DFT results

1. NiCoSc₆ (Cmmm): PET-OMat-S (machine-learned potential) E − E(I4/mmm ordering) -1.850 meV per atom